Calculations on CHfNb₂ (P6₃/mmc) with DFT (PBEsol) yield a cell volume V of 126.1 Å³ and a number of atoms in the cell of 8.
Calculations on AlInMg (Imma) with r2SCAN meta-GGA yield a cell volume V of 267.9 Å³ and a number of atoms in the cell of 12.
Calculations on AlGaIn₂O₆ (R3) with SevenNet-0 (machine-learned potential) yield a cell volume V (hexagonal axes, 30 atoms) of 337.1 Å³.
With DFT-LDA, we obtain for fcc nickel a cell volume V (4 atoms) of 40.19 Å³ and a volume per atom of 10.05 Å³.
Calculations on Al₂B₈C₂Ta₃Ti₅ (P6₃/mmc) with r2SCAN meta-GGA yield a cell volume V of 432.0 Å³ and a number of atoms in the cell of 40.
Calculations on Rb2Al2As2O (C2/m) with MACE-MPA-0 (machine-learned potential) yield a cell volume V of 344.5 Å³ and a number of atoms in the cell of 14.
With MS2, we obtain for AgRu (Pm-3m) a cell volume V of 29.96 Å³, a number of formula units Z of 1 and a volume per atom of 14.98 Å³.
Calculations on Na₃SbTe₃ (P2₁3) with r2SCAN+rVV10 yield a cell volume V (28 atoms) of 865.8 Å³.
With vdW-DF-cx, we obtain for Au3In2 (P-3m1) a cell volume V (Z = 1) of 105.9 Å³ and a volume per atom of 21.18 Å³.
Calculations on C₂HfTa₃ (P-3m1) with r2SCAN meta-GGA yield a cell volume V of 172.3 Å³ and a number of atoms in the cell of 12.
With r2SCAN meta-GGA, we obtain for Bi₃Sr₂Tl₃ (Fmmm) a cell volume V (Z = 4) of 1027 Å³ and a volume per atom of 32.09 Å³.
With r2SCAN meta-GGA, we obtain for Au₃CoSc₄ (P4/mmm) a cell volume V (Z = 1) of 147.9 Å³ and a volume per atom of 18.49 Å³.